Simulation summary

Task: estimate the r2SCAN result for SnGeTe2 (space group P4/mmm).
Answer: volume of the conventional unit cell 118.1 Å³ and number of atoms in the cell 4

Task: estimate the LDA result for Pb2HfTiO6 (space group Pmm2).
Answer: cell volume 129.2 Å³ and number of formula units Z 1

Task: estimate the rev-vdW-DF2 result for WReSeTe3 (space group P3m1).
Answer: volume of the conventional unit cell 287.3 Å³, number of formula units Z 2 and volume per atom 23.94 Å³

Q: What does LDA give for Rb2PdS2 (space group Immm)?
A: The conventional cell volume is 245.8 Å³, the number of formula units Z is 2 and the volume per atom is 24.58 Å³.

Q: What does PBEsol give for Bi2ScInO (space group P4/mmm)?
A: The unit cell volume is 114.5 Å³, the number of atoms in the cell is 5 and the volume per atom is 22.90 Å³.

Task: estimate the r2SCAN result for Zr2Ta2GaB6 (space group P-6m2).
Answer: unit-cell volume 123.3 Å³ and number of atoms in the cell 11

Task: estimate the r2SCAN result for MgPd2Al (space group Fm-3m).
Answer: conventional cell volume (16 atoms) 237.1 Å³

Task: estimate the r2SCAN result for TiMoGeC (space group P3m1).
Answer: unit-cell volume (Z = 1) 53.28 Å³

Task: estimate the r2SCAN result for Mg14FeSn (space group Amm2).
Answer: cell volume V 692.8 Å³ and number of formula units Z 2

Task: estimate the PBE+D3(BJ) result for platinum(IV) sulfide (PtS2) (space group P-3m1).
Answer: conventional cell volume (3 atoms) 51.84 Å³

Task: estimate the r2SCAN result for Fe5Ru4Ge3 (space group I4/mmm).
Answer: unit-cell volume (Z = 2) 306.7 Å³

Q: What does PET-OMAD-S (machine-learned potential) give for Y2CN2O2 (space group P-3m1)?
A: The cell volume (Z = 1) is 95.56 Å³.

Task: estimate the r2SCAN result for Pd6SnBi2 (space group I4mm).
Answer: unit cell volume (18 atoms) 347.8 Å³

Q: What does BEEF-vdW give for Fe3Al2Pb (space group P-6m2)?
A: The volume of the conventional unit cell (6 atoms) is 100.3 Å³.

Q: What does GAM give for Hf4InGa (space group Cmmm)?
A: The cell volume V is 254.0 Å³ and the number of formula units Z is 2.

Task: estimate the PBEsol result for MgHg4SeTe4 (space group Imm2).
Answer: volume of the conventional unit cell 664.4 Å³ and number of atoms in the cell 20